Formula & Symmetry & System & Method & Remark & Thermopower S with 1e+18 carriers/cm³ at 600 K [μV K⁻¹] & Thermopower S with 1e+19 carriers/cm³ at 600 K [μV K⁻¹] & Thermopower S with 1e+20 carriers/cm³ at 600 K [μV K⁻¹] & Thermopower S with 1e+21 carriers/cm³ at 600 K [μV K⁻¹] \\
\hline
Ag2SiF6 & C2/m & holes & HSE06 + SOC & The holes are so heavy that they may hop rather than move in bands, which the calculation assumes & 904 & 705 & 507 & 310 \\